First-principles data

We ran TASK on monoclinic Ge2TiCl8 (C2/m) (remark: doubtful) and found that its me* is 1.31 m₀. We ran r2SCAN+U on monoclinic SnVF4 (C2/c) and found that its me* is 1.10 m₀. We ran DFT (PBEsol) on monoclinic CaIn2SiO6 (Cc) and found that its me* is 0.34 m₀. When RaNiF4 (Cmc21) is calculated with r2SCAN+U, the me* is 11.00 m₀. We ran r2SCAN meta-GGA on monoclinic Fr2Pb3O6 (C2/m) and found that its me* is 2.50 m₀. We ran r2SCAN+rVV10 on tetragonal Ba2Ca2BiSbS (I4mm) and found that its me* is 0.26 m₀. We ran r2SCAN+U on NiNb2O6 (C2/m) and found that its me* is 1.50 m₀. When tetragonal Ba2SrTi2O7 (I4/mmm) is calculated with r2SCAN meta-GGA, the me* is 0.70 m₀. We ran r2SCAN meta-GGA on tetragonal RbLiZnS2 (I-4m2) and found that its me* is 0.29 m₀. We ran r2SCAN meta-GGA on rhombohedral LiGaSn2O6 (R3) and found that its me* is 0.29 m₀. We ran r2SCAN+rVV10 on C3H5N5O (P21/c) and found that its me* is 1.60 m₀. When tetragonal Ba4BiTe2Cl (I4/mmm) is calculated with r2SCAN+rVV10, the me* is 0.37 m₀. When rhombohedral CoO2H (R-3m) is calculated with r2SCAN+U, the me* is 1.40 m₀. We ran r2SCAN meta-GGA on monoclinic BaZrPbO5 (C2/c) (under biaxial strain of +0.5% in the (100) plane) and found that its me* is 0.40 m₀. We ran r2SCAN+D3(BJ)+SOC on hexagonal RbZnP (P-6m2) and found that its me* is 0.19 m₀. We ran vdW-DF3-opt1 on monoclinic Rb2GaScO4 (P2/m) and found that its me* is 0.34 m₀. We ran r2SCAN+D3(BJ) on monoclinic XeC2O4F2 (C2/m) (under biaxial strain of -1.5% in the (100) plane) and found that its me* is 2.16 m₀. When triclinic Sr2Ga2TaNbO10 (P-1) is calculated with mBJ (remark: doubtful), the me* is 1.46 m₀. When triclinic C2H6N10O2 (P-1) (at a pressure of 3 GPa) is calculated with GLLB-SC, the me* is 3.15 m₀. We ran LDA+U on triclinic MgZnCdSe3 (P1) and found that its me* is 0.12 m₀. We ran DFT-LDA on triclinic C7H6N4O (P-1) (remark: doubtful) and found that its me* is 5.56 m₀. When triclinic Ag2AlInSeS3 (P1) is calculated with mTASK, the me* is 0.26 m₀. We ran r2SCAN meta-GGA on La2CuSbS5 (Ima2) and found that its me* is 0.94 m₀. When trigonal NaCaRuCl6 (P-31c) is calculated with r2SCAN+rVV10, the me* is 30.00 m₀. We ran r2SCAN meta-GGA on monoclinic SrCu(OH)4·H2O (P2/c) and found that its me* is 18.00 m₀. When tetragonal Rb2NaPbF6 (I4/m) is calculated with r2SCAN meta-GGA, the me* is 3.20 m₀. When rhombohedral Ag2ZrTeO6 (R-3) is calculated with r2SCAN meta-GGA, the me* is 0.36 m₀. When C6H7N5O4S (P-1) is calculated with r2SCAN+rVV10, the me* is 9.50 m₀. We ran r2SCAN+rVV10 on monoclinic Sn3S5Se (Cm) (remark: doubtful) and found that its me* is 0.41 m₀. When orthorhombic AlBN2 (Pmm2) (at a pressure of 6 GPa) is calculated with rev-vdW-DF2, the me* is 0.60 m₀. When triclinic C12H8N4O9 (P-1) is calculated with r2SCAN+rVV10, the me* is 7.20 m₀. We ran r2SCAN+U on Li4CoPtO6 (C2) and found that its me* is 1.70 m₀.